DFT results

- triclinic VMnMg2O6 [P1]: HSE06 computed band-gap energy 1.8 eV
- Mn3Fe2 [P4/mmm]: PBEsol computed band-gap energy 0.0 eV